Computed values

1. La₈ZnBi₅ [I4̄]: r2SCAN+rVV10 average Bader charge of La 1.25 e, average Bader charge of Zn -1.71 e, average Bader charge of Bi -1.67 e
2. CaLaPtCu [F-43m]: r2SCAN average Bader charge of Ca 1.33 e, average Bader charge of La 1.39 e, average Bader charge of Pt -1.82 e, average Bader charge of Cu -0.90 e
3. ordered In₀.₂₅Ga₀.₅Al₀.₂₅ [Pmmm]: r2SCAN average Bader charge of In 0.10 e, average Bader charge of Ga -0.38 e, average Bader charge of Al 0.66 e
4. NiTiWO6 [P-31c]: r2SCAN+U average Bader charge of Ni 1.45 e, average Bader charge of Ti 2.37 e, average Bader charge of W 3.19 e, average Bader charge of O -1.17 e
5. BaCu2Au9 [I41/amd]: r2SCAN average Bader charge of Ba 1.43 e, average Bader charge of Cu 0.37 e, average Bader charge of Au -0.24 e
6. LaAg₂F₆ [C2/m]: r2SCAN average Bader charge of Ag 1.05 e, average Bader charge of La 2.39 e, average Bader charge of F -0.75 e
7. Co₄Ni₁₅Ir [P4/mmm]: r2SCAN average Bader charge of Co 0.23 e, average Bader charge of Ni -0.03 e, average Bader charge of Ir -0.54 e
8. AuRhCl₄ [C2/c]: r2SCAN+rVV10 average Bader charge of Au 0.39 e, average Bader charge of Rh 1.00 e, average Bader charge of Cl -0.35 e
9. Rh₁₄IrPt [Amm2]: r2SCAN average Bader charge of Rh 0.03 e, average Bader charge of Ir -0.12 e, average Bader charge of Pt -0.29 e
10. Ba3CaAg4 [P4/mmm]: r2SCAN average Bader charge of Ba 1.11 e, average Bader charge of Ca 1.36 e, average Bader charge of Ag -1.17 e
11. C15H10N2O2S [Cc]: r2SCAN+rVV10 average Bader charge of C 0.23 e, average Bader charge of H 0.12 e, average Bader charge of O -1.17 e, average Bader charge of N -1.29 e, average Bader charge of S 0.25 e
12. Ca₅Cu₂N₄ [P4/ncc]: r2SCAN average Bader charge of Ca 1.42 e, average Bader charge of Cu 0.03 e, average Bader charge of N -1.80 e
13. CaScAgAu [F4̄3m]: r2SCAN average Bader charge of Ca 1.36 e, average Bader charge of Sc 1.55 e, average Bader charge of Ag -1.14 e, average Bader charge of Au -1.76 e
14. NbNi [R-3m]: r2SCAN average Bader charge of Nb 0.67 e, average Bader charge of Ni -0.67 e
15. La₅Bi₂O₁₂ [C2/m]: r2SCAN average Bader charge of La 2.16 e, average Bader charge of Bi 2.37 e, average Bader charge of O -1.30 e
16. Cu₁₂VAs₃S₁₆ [R3c]: r2SCAN average Bader charge of Cu 0.56 e, average Bader charge of V 1.46 e, average Bader charge of As 1.03 e, average Bader charge of S -0.70 e
17. CoGa2TiO6 [R3]: r2SCAN+U average Bader charge of Co 1.42 e, average Bader charge of Ga 2.00 e, average Bader charge of Ti 2.38 e, average Bader charge of O -1.30 e
18. GdNiBi [F4̄3m]: r2SCAN average Bader charge of Gd 1.46 e, average Bader charge of Ni -0.71 e, average Bader charge of Bi -0.74 e
19. Sc2TiAl3 [Imma]: r2SCAN average Bader charge of Sc 1.26 e, average Bader charge of Ti 0.76 e, average Bader charge of Al -1.09 e
20. Ta2CuAu [Pmm2]: r2SCAN average Bader charge of Ta 0.65 e, average Bader charge of Cu -0.27 e, average Bader charge of Au -1.04 e
21. Ho₂Mo₂C₃ [C2/m]: r2SCAN average Bader charge of Ho 1.64 e, average Bader charge of Mo 0.89 e, average Bader charge of C -1.68 e
22. AgPbMgCl₅ [C2/c]: r2SCAN+rVV10 average Bader charge of Ag 0.62 e, average Bader charge of Pb 1.37 e, average Bader charge of Mg 1.74 e, average Bader charge of Cl -0.75 e
23. C5H5O4Cl [P-1]: r2SCAN+rVV10 average Bader charge of C 0.70 e, average Bader charge of H 0.33 e, average Bader charge of O -1.24 e, average Bader charge of Cl -0.20 e
24. Ca2Zn3Ga5 [P-4m2]: r2SCAN average Bader charge of Ca 1.39 e, average Bader charge of Zn -0.35 e, average Bader charge of Ga -0.35 e
25. LaCoSn₃ [Cmmm]: r2SCAN average Bader charge of La 1.45 e, average Bader charge of Co -0.53 e, average Bader charge of Sn -0.31 e
26. K3YV2O8 [P-3m1]: r2SCAN average Bader charge of K 0.87 e, average Bader charge of Y 2.28 e, average Bader charge of V 2.24 e, average Bader charge of O -1.17 e
27. Mg₂ScUO₆ [R3]: r2SCAN+U average Bader charge of Mg 1.75 e, average Bader charge of Sc 2.12 e, average Bader charge of U 2.81 e, average Bader charge of O -1.41 e
28. C₁₀H₂₈Cl₂N₂O₂S₂ [P1̄]: r2SCAN+rVV10 average Bader charge of C -0.02 e, average Bader charge of H 0.15 e, average Bader charge of O -1.35 e, average Bader charge of N -1.17 e, average Bader charge of S 1.27 e, average Bader charge of Cl -0.78 e
29. ordered Ba₀.₂₅Sr₀.₇₅Al₂ [R3m]: r2SCAN average Bader charge of Ba 0.94 e, average Bader charge of Sr 1.22 e, average Bader charge of Al -0.57 e
30. K3NpO4(OH)2 [Pccn]: r2SCAN average Bader charge of K 0.86 e, average Bader charge of Np 2.91 e, average Bader charge of O -1.11 e, average Bader charge of H 0.57 e
31. Li(N₂H₄)₂(BH₄) [Pca2₁]: r2SCAN+rVV10 average Bader charge of Li 0.89 e, average Bader charge of B 1.79 e, average Bader charge of N -0.81 e, average Bader charge of H 0.05 e
32. MgPd₂Zn₁₀ [Fmmm]: r2SCAN average Bader charge of Mg 1.60 e, average Bader charge of Pd -0.73 e, average Bader charge of Zn -0.01 e